Computed values

compound & symmetry & system & theory & remark & bulk modulus [GPa] & measured \\
\hline
Hf2ZrGeO8 & I-42m & - & r2SCAN & - & 224 & - \\
W₂O₂Te₃Se₄Cl₈ & Cc & - & r²SCAN+U+rVV10 & - & 21 & - \\
Ca₅Tm₁₀H₄O₁₀F₁₆ & P-3m1 & - & PBEsol & - & 107 & - \\
CaCu₂SiSe₃Te & Cm & Cm chemical order, 44% hetero-pairs & PET-MAD-S 1.6 (machine-learned potential) & doubtful & 48 & - \\
Y2Ni3PdSi4 & P-4m2 & - & r2SCAN & - & 148 & - \\
Ba2ScSbO6 & Fm-3m & - & r²SCAN+rVV10 & - & 159 & - \\
AuCu₄In & P3m1 & - & PBEsol & - & 130 & - \\
VRuCoGa & F-43m & - & SevenNet-l3i5 (machine-learned potential) & - & 216 & - \\
TlAuCdS₂ & P2/c & - & r2SCAN & - & 28 & - \\
Zr4BiSbAs2 & P-6m2 & - & r2SCAN & - & 110 & - \\
OsIn₂ & Fddd & - & PBEsol & - & 151 & - \\
Zn₂Al & I4/mmm & - & r2SCAN & - & 89 & - \\
YScO₂S & P2₁/m & - & r2SCAN & - & 82 & - \\
Ba6Ga2O & P21/c & - & r2SCAN & - & 18 & - \\
Sc4SiN3 & P63/mmc & - & r2SCAN & - & 165 & - \\
Ti₈Sn₄ON₃ & P-3m1 & - & r2SCAN & - & 135 & - \\
V₃AsTe₃ & P6₃/m & - & r2SCAN & - & 43 & - \\
SrCaPb₂Te₄ & Imma & Imma chemical order, 62% hetero-pairs & PET-OMat-S (machine-learned potential) & - & 36 & - \\
MgCd₄O₅ & I4/m & - & r2SCAN & - & 149 & - \\
alpha-Li₇VN₄ & - & - & r2SCAN & - & 83 & - \\
face-centered cubic Au & - & - & vdW-DF2 & - & 87 & bulk modulus 173.2 GPa (298 K, isothermal) \\
Sc₃Zr₃RhTe₂ & P-62m & - & r2SCAN & - & 96 & - \\
HfCoSi₃ & Cmmm & - & PBEsol & - & 168 & - \\
bunsenite (NiO) & - & - & PBEsol, Reuss's bound at 300 K, on the crystal relaxed again in that & - & 211 & bulk modulus 191 GPa \\